Task: estimate the r²SCAN+rVV10 result for ordered TaTe0.5Se1.5 (space group P-6m2).
Answer: Fermi-level DOS projected onto Ta 5d orbitals (per eV per Ta atom) 0.94, Fermi-level DOS projected onto Te 5s orbitals (per eV per Te atom) 0.007, Fermi-level DOS projected onto Te 5p orbitals (per eV per Te atom) 0.37 and Fermi-level DOS projected onto Se 4p orbitals (per eV per Se atom) 0.12